1. PbHg2MgTe2S2 [C2]: DFT (PBEsol) volume of the unit cell 486.9 Å³, number of formula units Z 2